Calculated properties

At the Boltzmann equation in r2SCAN, with Nd's mass set to 114.8 level, rhombohedral Nd$_6$WO$_{12}$ [R-3] (temperature: 300, mass of: Nd, mass: 114.8) shows an off-diagonal share of the phonon thermal conductivity at room temperature from r2SCAN Boltzmann transport with one atomic species assigned a different mass of 11.23 %, a four-phonon contribution to the total scattering rate of heat-carrying phonons at room temperature with one element's mass modified (BTE, r2SCAN) of 6.4 %, a mean free path Λ$_{50}$ at which the normalized cumulative κ$_{lat}$ reaches 0.5 (r²SCAN BTE, one element's mass modified, T = 300 K) of 37.3 nm, a r2SCAN phonon thermal conductivity in the a direction at room temperature from Boltzmann transport theory with one element's mass artificially altered of 3.73 W m-1 K-1, a b-axis lattice thermal conductivity at room temperature (BTE, r2SCAN) with the atomic mass of one element changed of 3.73 W m-1 K-1 and a c-axis lattice thermal conductivity at room temperature from the Boltzmann transport equation in r2SCAN with the atomic mass of one element altered of 4.85 W m-1 K-1. According to Boltzmann equation in r2SCAN, with Mg's mass set to 6, MgB2O4 [P21/c] (temperature: 300, mass of: Mg, mass: 6.0) has an off-diagonal share of the phonon thermal conductivity at room temperature from r2SCAN Boltzmann transport with one atomic species assigned a different mass of 28.66 %, a four-phonon contribution to the total scattering rate of heat-carrying phonons at room temperature with one element's mass modified (BTE, r2SCAN) of 15.6 %, a mean free path Λ$_{50}$ at which the normalized cumulative κ$_{lat}$ reaches 0.5 (r²SCAN BTE, one element's mass modified, T = 300 K) of 8.2 nm, a r2SCAN phonon thermal conductivity in the a direction at room temperature from Boltzmann transport theory with one element's mass artificially altered of 3.81 W m-1 K-1, a b-axis lattice thermal conductivity at room temperature (BTE, r2SCAN) with the atomic mass of one element changed of 4.20 W m-1 K-1 and a c-axis lattice thermal conductivity at room temperature from the Boltzmann transport equation in r2SCAN with the atomic mass of one element altered of 4.58 W m-1 K-1. At the Boltzmann equation in r2SCAN+rVV10, with As's mass set to 31 level, monoclinic ordered ZnGeAs$_{0.5}$P$_{1.5}$ [C2] (temperature: 300, grain: 50, mass of: As, mass: 31.0) shows an off-diagonal share of the phonon thermal conductivity at room temperature from r2SCAN Boltzmann transport with one atomic species assigned a different mass of 0.30 %, a four-phonon contribution to the total scattering rate of heat-carrying phonons at room temperature with one element's mass modified (BTE, r2SCAN) of 10.1 %, a mean free path Λ$_{50}$ at which the normalized cumulative κ$_{lat}$ reaches 0.5 (r²SCAN BTE, one element's mass modified, T = 300 K) of 428.1 nm, a r2SCAN phonon thermal conductivity in the a direction at room temperature from Boltzmann transport theory with one element's mass artificially altered of 39.73 W m-1 K-1, a b-axis lattice thermal conductivity at room temperature (BTE, r2SCAN) with the atomic mass of one element changed of 36.36 W m-1 K-1 and a c-axis lattice thermal conductivity at room temperature from the Boltzmann transport equation in r2SCAN with the atomic mass of one element altered of 39.24 W m-1 K-1. According to Boltzmann equation in r2SCAN, with Re's mass set to 99, tetragonal ReAlGe [I4mm] (temperature: 300, mass of: Re, mass: 99.0) has an off-diagonal share of the phonon thermal conductivity at room temperature from r2SCAN Boltzmann transport with one atomic species assigned a different mass of 0.26 %, a four-phonon contribution to the total scattering rate of heat-carrying phonons at room temperature with one element's mass modified (BTE, r2SCAN) of 5.4 %, a mean free path Λ$_{50}$ at which the normalized cumulative κ$_{lat}$ reaches 0.5 (r²SCAN BTE, one element's mass modified, T = 300 K) of 47.3 nm, a r2SCAN phonon thermal conductivity in the a direction at room temperature from Boltzmann transport theory with one element's mass artificially altered of 24.53 W m-1 K-1, a b-axis lattice thermal conductivity at room temperature (BTE, r2SCAN) with the atomic mass of one element changed of 24.53 W m-1 K-1 and a c-axis lattice thermal conductivity at room temperature from the Boltzmann transport equation in r2SCAN with the atomic mass of one element altered of 16.80 W m-1 K-1.